| compound | symmetry | system | method | remark | result |
|---|---|---|---|---|---|
| magnesium oxide | - | v(O)-mediated F(O) diffusion, rock-salt, q=+3 | HSE | The guest and the vacancy have formal charges of one sign, so they may repel, and be kept together only by the definition; this method missed its lab check | Em (3D) 1.52 eV |
| HfO2 | - | Ag migration by the interstitial mechanism, monoclinic, charge +2, unpaired electrons: 1 | RPA+ on r2SCAN's orbitals | The program warned of lost_moment; this method missed its lab check | energy barrier for diffusion within the (1 0 0) plane 2.97 eV |
| Y2O3 | Ia-3 | In migration by the vacancy mechanism, bixbyite, on Y's site, paired with a vacancy of Y, charge -3 | r²SCAN | - | Em (3D) 2.38 eV; highest transition-state energy among solute hops 2.21 eV |
| C | - | Hf migration by the interstitial mechanism, diamond-cubic, charge 0 | RPA+ on r2SCAN's orbitals | - | Em (3D) 3.33 eV |
| zirconium dioxide | - | diffusion of interstitial He, monoclinic, q=0 | RPA+ on r2SCAN's orbitals | this method missed its lab check | energy barrier for diffusion within the (1 0 0) plane 1.67 eV |